Calculated properties

With r2SCAN, we obtain for Pd4Cu3Au2 [C2/m] a mean imaginary part of the interband dielectric function from 800 to 2500 nm of 38.
With r2SCAN, we obtain for WMoSn [I4/mmm] a mean imaginary part of the interband dielectric function from 800 to 2500 nm of 15.
With r2SCAN, we obtain for Sr3Au2P4 [C2/m] a mean imaginary part of the interband dielectric function from 800 to 2500 nm of 11.
With r2SCAN, we obtain for CoAl2 [I4/mmm] a mean imaginary part of the interband dielectric function from 800 to 2500 nm of 14.
With r2SCAN+rVV10, we obtain for SrZn3As3 [P6_3/m] a mean imaginary part of the interband dielectric function from 800 to 2500 nm of 11.
With r2SCAN, we obtain for LaRh2GeBi [P4/nmm] a mean imaginary part of the interband dielectric function from 800 to 2500 nm of 33.
With r2SCAN+rVV10, we obtain for YBiTe [I4/mmm] a mean imaginary part of the interband dielectric function from 800 to 2500 nm of 6.9.
With r2SCAN, we obtain for La2HfPt4Ge3 [P-4m2] a mean imaginary part of the interband dielectric function from 800 to 2500 nm of 30.
Calculations on Sc2PdGa [Pmma] with r2SCAN yield a mean imaginary part of the interband dielectric function from 800 to 2500 nm of 26.
Calculations on Pd8AgGa2 [C2/m] with r2SCAN yield a mean imaginary part of the interband dielectric function from 800 to 2500 nm of 40.
Calculations on Ti4In3 [P6/mmm] with r2SCAN yield a mean imaginary part of the interband dielectric function from 800 to 2500 nm of 42.
Calculations on SrAuZnGe2 [I-4m2] with r2SCAN yield a mean imaginary part of the interband dielectric function from 800 to 2500 nm of 16.
With r2SCAN, we obtain for YCuSn [P6_3mc] a mean imaginary part of the interband dielectric function from 800 to 2500 nm of 12.
Calculations on La3Ga4Ge4 [P2/m] with r2SCAN yield a mean imaginary part of the interband dielectric function from 800 to 2500 nm of 24.
Calculations on Zr3NbBi [C2/m] with r2SCAN yield a mean imaginary part of the interband dielectric function from 800 to 2500 nm of 41.
Calculations on AgAu5Ge [P4/mmm] with r2SCAN yield a mean imaginary part of the interband dielectric function from 800 to 2500 nm of 24.
With r2SCAN, we obtain for Sr3Ga2Sn3 [Cmcm] a mean imaginary part of the interband dielectric function from 800 to 2500 nm of 25.
Calculations on Ta2CSe2 [R-3m] with r2SCAN+rVV10 yield a mean imaginary part of the interband dielectric function from 800 to 2500 nm of 26.
With r2SCAN, we obtain for BaPdSnGe2 [I4mm] a mean imaginary part of the interband dielectric function from 800 to 2500 nm of 24.
With r2SCAN, we obtain for La2Rh2Ir3B4 [Fmmm] a mean imaginary part of the interband dielectric function from 800 to 2500 nm of 24.
Calculations on Cu3AgAu4 [Pmma] with r2SCAN yield a mean imaginary part of the interband dielectric function from 800 to 2500 nm of 20.
With r2SCAN, we obtain for La2NiPt3Sb4 [P-4m2] a mean imaginary part of the interband dielectric function from 800 to 2500 nm of 31.
With r2SCAN, we obtain for ScZr3 [P6_3/mmc] a mean imaginary part of the interband dielectric function from 800 to 2500 nm of 43.
Calculations on La2YScSb4 [P2/m] with r2SCAN+rVV10 yield a mean imaginary part of the interband dielectric function from 800 to 2500 nm of 11.
With r2SCAN, we obtain for YAuO [P4/nmm] a mean imaginary part of the interband dielectric function from 800 to 2500 nm of 9.5.
With r2SCAN+rVV10, we obtain for La6GeSb2S3 [C2/m] a mean imaginary part of the interband dielectric function from 800 to 2500 nm of 4.5.
Calculations on PdPt6Ge [Fmmm] with r2SCAN yield a mean imaginary part of the interband dielectric function from 800 to 2500 nm of 71.
Calculations on FeCoNiPt [Pmmm] with r2SCAN yield a mean imaginary part of the interband dielectric function from 800 to 2500 nm of 26.
Calculations on Ca2Rh5ZnP2 [P4/mbm] with r2SCAN yield a mean imaginary part of the interband dielectric function from 800 to 2500 nm of 33.
Calculations on D019 TiCo3 with r2SCAN yield a mean imaginary part of the interband dielectric function from 800 to 2500 nm of 32.
Calculations on Ce2RhIr [P2_1/m] with r2SCAN yield a mean imaginary part of the interband dielectric function from 800 to 2500 nm of 35.
With r2SCAN+rVV10, we obtain for AgAu2SnTe4 [I-42m] a mean imaginary part of the interband dielectric function from 800 to 2500 nm of 8.8.